First-principles data

Crystal, Space group, System, Functional, Remark, Result
Rb2NaScCl6, Fm-3m, -, r²SCAN+rVV10 shifted to the HSE06 gap, -, onset of direct absorption at 10 per μm 5.89 eV; direct absorption at 589 nm 0.00 per μm; efficiency of an ideal solar cell 0.5 μm thick by direct absorption 0.0 %
ZrTaCu, P4/nmm, -, r²SCAN, -, mean Bader basin volume (Zr) 15.4 Å³; mean Bader basin volume (Ta) 20.5 Å³; mean Bader basin volume (Cu) 16.6 Å³
Ni3Sn4, R-3m, -, r²SCAN, -, plasma energy (a) 6.9 eV; plasma energy (c) 4.6 eV
CrGeON, P4/mmm, -, r²SCAN, -, unscreened plasma energy of free electrons 5.95 eV; least unscreened plasma energy over polarisations 2.53 eV; lowest plasmon 12.52 eV; plasmonic quality −ε1/ε2 at 633 nm 1.3; sunlight absorbed by an opaque piece 41 %
TiCr2, Fd-3m, "(100) surface, no spin", r²SCAN, -, work function 4.00 eV
La2AgC2, C2/c, -, r²SCAN, -, unscreened plasma energy of free electrons 2.44 eV; least unscreened plasma energy over polarisations 1.78 eV; lowest plasmon 12.32 eV; plasmonic quality −ε1/ε2 at 633 nm 0.09; sunlight absorbed by an opaque piece 52 %; daylight through a 10 nm film 42 %
AuAgIn3Sn, Pmm2, under an applied pressure of 1.5 GPa, PET-MAD-S 1.6 (machine-learned potential), -, lowest optical phonon at the zone centre (negative if imaginary) 39.85 cm⁻¹
junction between SrZrO3 and PbZrxTi1−xO3 (x = 0.5) grown on SrZrO3(001), -, -, a dielectric-dependent hybrid+SOC, this method failed a lab check: barrier for electrons, electron barrier from the first layer into the second -1.49 eV
barium aluminate, Ama2, +2% equibiaxial strain in (001), r²SCAN, without LO-TO splitting, highest zone-center phonon frequency 912 cm⁻¹
InPO4 (001) (Cmcm) on a MoSe2 (0001) (P63/mmc) substrate, -, -, r²SCAN+rVV10, -, shortest distance across 2.77 Å
YbP5, P21, -, r²SCAN, -, log moment slope with log volume -0.87; hydrostatic bulk modulus 54.4 GPa
CoNi, R-3m, "double counting: fixed, bands: pbesol, kelvin: 600", PBEsol+DMFT at 600 K with a fixed double counting, -, "magnetic ions' share of the states at the poorer edge of the gap by DMFT, taken as 0 if there is no gap or a wide band sets it 0.00 %"
TiHf3Mo2C3, P3m1, on the lattice of TiNb3Mo2C3, r²SCAN, -, mean distance to the nearest neighbour 2.156 Å; mean distance from the Hf site to its 3 nearest neighbours 2.208 Å
Ti2O (01-11) (P-3m1) on a CaTiO3 (001) (Pnma) substrate, -, -, r²SCAN+rVV10, this method failed a lab check: work of separation, work of separation 1.99 J/m²
YCuAl, P-62m, -, r²SCAN, -, absorption of a small sphere in water (400 to 700 nm) 17 μm²/μm³; absorption of a small sphere in water (700 to 1350 nm) 5.6 μm²/μm³
MnCo2Ga4, R-3m, -, r²SCAN, -, volume 13.3 Å³ per atom
ordered ZnSiAs0.5P1.5, C2, for T = 600 K, r²SCAN, -, frequency below which heat is carried in 100 nm grains (50%) 70 cm-1; frequency below which heat is carried in 100 nm grains (90%) 177 cm-1
pyrostilpnite silver thioantimonite, -, hole transport, HSE06+SOC, -, highest power factor over relaxation time (300 K) 14 ×10¹⁰ W/(m K² s); highest power factor over relaxation time (600 K) 22 ×10¹⁰ W/(m K² s); highest power factor over relaxation time (900 K) 26 ×10¹⁰ W/(m K² s)
CoFeBi2O8, Cmmm, -, r²SCAN, -, density of states within about 0.4 eV of the Fermi level 0.210 states/eV per atom; spin polarisation near the Fermi level -12.47 %; largest spin moment on one atom 2.208 μB
KTl2UCl6, C2/m, -, r²SCAN+U, -, field gradient Vzz (K) -0.87 ×10²¹ V/m²; field gradient's asymmetry (K) 0.34; quadrupole coupling size (K) 1.27 MHz; highest NQR line (K) 0.647 MHz; field gradient Vzz (Tl) -4.33 ×10²¹ V/m²; field gradient's asymmetry (Tl) 0.73
Ge2AlTaO6, R3, "sheet, 1 layer", vdW-DF-C09, doubtful: it includes the strain energy of another functional's geometry, formation energy -2.29 eV per atom
Mg2Mo3O8, P63mc, -, r²SCAN+U, -, mean longitudinal polar phonon 74 meV
lead zirconate, R-3, mobile electrons, r²SCAN+SOC, -, Seebeck coefficient at 900 K (doping 1e+18 per cm³) -783 μV/K; Seebeck coefficient at 900 K (doping 1e+19 per cm³) -585 μV/K; Seebeck coefficient at 900 K (doping 1e+20 per cm³) -386 μV/K; Seebeck coefficient at 900 K (doping 1e+21 per cm³) -187 μV/K
LiCu2SbS4, I-42m, -, SevenNet-0 (machine-learned potential), -, lowest optical phonon at the zone centre (negative if imaginary) 68.71 cm⁻¹